Computed values

r2SCAN meta-GGA run on AgLi2Y3 (space group P4/mmm) finished: cell volume V (6 atoms) = 151.2 Å³, volume per atom = 25.20 Å³